[r2SCAN+rVV10] hexagonal CsTi3Bi5 (P6/mmm): reflectance at 450 nm = 37 %, reflectance at 550 nm = 38 %, reflectance at 633 nm = 36 %, reflectance at 650 nm = 36 %
[r2SCAN+rVV10] C9H6O2 (P-1): average C Bader charge = 0.14 e, average O Bader charge = -1.24 e